Task: estimate the HSEsol result for NaVN2 in I-42d.
Answer: unit cell volume (16 atoms) 209.6 Å³

Task: estimate the r2SCAN+rVV10 result for C₂PN₃Cl₄ in Cmcm, orthorhombic.
Answer: cell volume (Z = 4) 759.2 Å³ and volume per atom 18.98 Å³

Q: What does r2SCAN+D3(BJ)-ATM give for Ba₂ZrTaO₆ in Fm3̄m, cubic?
A: The conventional cell volume (40 atoms) is 567.9 Å³.

Q: What does SCAN+rVV10 give for CaMgMo₂O₈ in P422, tetragonal?
A: The unit cell volume is 138.7 Å³ and the number of atoms in the cell is 12.

Q: What does rVV10 give for WVS3Te in P3m1?
A: The cell volume (6 atoms) is 119.8 Å³ and the volume per atom is 19.97 Å³.

Task: estimate the PET-OMAD-S (machine-learned potential) result for Cs₂MgI₃Cl in Immm, orthorhombic.
Answer: cell volume 559.1 Å³ and number of atoms in the cell 14

Q: What does r2SCAN give for Be₈Al₈RuSi₇N₂₄ in P1, triclinic?
A: The cell volume is 438.7 Å³ and the number of atoms in the cell is 48.

Q: What does PET-OMat-S (machine-learned potential) give for FeCoNi₂ in Pmmm, orthorhombic?
A: The cell volume is 44.11 Å³ and the number of atoms in the cell is 4.

Task: estimate the r2SCAN result for BaMnF4 in Cmc21.
Answer: unit cell volume (24 atoms) 380.4 Å³

Task: estimate the PET-OMAD-S+D3(BJ) (machine-learned potential) result for Cd3Hg2STe4 in R3m.
Answer: unit-cell volume (hexagonal axes) 936.3 Å³ and number of formula units Z 3

Task: estimate the r2SCAN+rVV10 result for Nd₂Ni₂In in P4/mbm, tetragonal.
Answer: volume of the unit cell 211.6 Å³, number of atoms in the cell 10 and volume per atom 21.16 Å³

Q: What does PBE give for Sr₂ZrRuO₆ in I4/m, tetragonal?
A: The cell volume V is 265.0 Å³ and the number of atoms in the cell is 20.

Q: What does PBEsol+D3 give for Ni2In-type Mg₂Si?
A: The cell volume is 109.8 Å³ and the number of atoms in the cell is 6.

Task: estimate the revPBE result for La4FeSb2S10 in Pbcm.
Answer: unit cell volume 1581 Å³ and number of formula units Z 4

Task: estimate the PBEsol result for Mg₅S₃Se₂ in R3m, rhombohedral.
Answer: unit cell volume (hexagonal axes) 717.7 Å³, number of formula units Z 3 and volume per atom 23.92 Å³

Task: estimate the PBEsol result for VFe4AlSn2 in R-3m.
Answer: cell volume (hexagonal axes, Z = 3) 307.8 Å³

Q: What does PET-OMAD-S (machine-learned potential) give for barite-type BaCrO₄?
A: The volume of the conventional unit cell (24 atoms) is 362.0 Å³ and the volume per atom is 15.08 Å³.

Task: estimate the PBEsol result for Ti3Si in Pm-3n.
Answer: unit cell volume 120.5 Å³ and number of formula units Z 2

Task: estimate the r2SCAN result for Lu₂Be₂CoAlO₈ in P2₁/c, monoclinic.
Answer: unit cell volume 282.5 Å³ and number of formula units Z 2

Task: estimate the r2SCAN result for SrMg₃In in I4mm, tetragonal.
Answer: volume of the conventional unit cell (Z = 2) 289.5 Å³

Task: estimate the r2SCAN result for Hf₄ZrN₄ in C2/m, monoclinic.
Answer: cell volume 233.3 Å³, number of atoms in the cell 18 and volume per atom 12.96 Å³

Q: What does PBEsol give for Cu4PtNi2Al in R-3m?
A: The unit cell volume (hexagonal axes, 24 atoms) is 285.1 Å³.

Task: estimate the MACE-MPA-0 (machine-learned potential) result for AuInO₂ in P3m1, trigonal.
Answer: unit cell volume (4 atoms) 72.26 Å³

Q: What does rev-vdW-DF2 give for BaHI in P4/nmm?
A: The cell volume is 169.3 Å³ and the number of formula units Z is 2.